1T-Sc2CCl2 in P-3m1 by r2SCAN+rVV10 -> energy separation between the two highest valence bands 0.00 eV
CaAl2Si2O7(OH)2·H2O in Cmcm by DFT (r2SCAN) -> energy separation between the two highest valence bands 0.00 eV
Rb3Tl3HgCl8 in R-3m by r2SCAN+rVV10 -> energy separation between the two highest valence bands 0.00 eV
orthorhombic K3NbSe4 in Pnma by r2SCAN+rVV10 -> energy separation between the two highest valence bands 0.09 eV
triclinic C22H20B2F8N4 in P-1 by r2SCAN+rVV10 -> energy separation between the two highest valence bands 0.22 eV
Cs2Th(PO4)2 in I41/amd by DFT (r2SCAN) -> energy separation between the two highest valence bands 0.00 eV
tetragonal Al4BaBi2O12 in I4/m by DFT (r2SCAN) -> energy separation between the two highest valence bands 0.17 eV
tetragonal AgBr4GaHg in I-4 by r2SCAN+rVV10 -> energy separation between the two highest valence bands 1.09 eV